We ran r²SCAN+rVV10 on tetragonal In3Hg2Ag3Te8 [P-4, no. 81] and found that its bulk elastic modulus is 44 GPa. We ran r²SCAN+rVV10 on C2H10Cl2N2 [P21/c] and found that its bulk elastic modulus is 22 GPa. When SrGa4S7 [Pmn21] is calculated with DFT (r2SCAN), the bulk elastic modulus is 23 GPa. When rhombohedral TiGeO3 [R-3, no. 148] is calculated with r²SCAN+U+rVV10, the bulk elastic modulus is 49 GPa. We ran r²SCAN+U on Y2AlCrO6 [P21/c] and found that its bulk elastic modulus is 209 GPa. We ran DFT (r2SCAN) on trigonal Ga6Ba5H2 [P-3c1, no. 165] and found that its bulk elastic modulus is 30 GPa. When triclinic Au3Te6BrCl2 [P1, no. 1] is calculated with rVV10, the bulk elastic modulus is 35 GPa. We ran DFT (r2SCAN) on tetragonal AgCuMg4 [I422, no. 97] and found that its bulk elastic modulus is 58 GPa.